DFT results

Q: What does r2SCAN+U+rVV10 give for KTlMnCl4 (P21/m)?
A: The cell volume per atom is 29 A^3/atom.

Task: estimate the r2SCAN+U result for monoclinic La₂AlCrO₆ (C2/m, monoclinic) (absolute temperature 600 K).
Answer: median MFP of heat-carrying phonons 3.0 nm, median velocity of the phonons responsible for heat conduction 3.1 km/s and median phonon lifetime (heat-carrying modes) 1.1 ps

Q: What does r2SCAN give for PrOs4B4 (P42/n)?
A: The DOS at E_F with SOC is 0.67 per eV per atom.

Q: What does r2SCAN with HSE06 band edges give for F incorporated on the S sublattice in rhombohedral CdGaAsS (R3m, rhombohedral)?
A: The zero-phonon energy for hole capture at a centre of charge -1 is 1.11 eV, the structural relaxation energy after a defect of charge -1 captures a hole is 0.45 eV, the average phonon energy ⟨ħω⟩ for hole trapping at a defect of charge -1 is 18 meV, the lower limit of the Huang-Rhys parameter for hole capture at q = -1 is 25.5, the classical barrier for nonradiative hole capture in charge state -1 is 0.24 eV and the peak emission energy E_em for hole capture at charge -1 (if radiative) is 0.65 eV.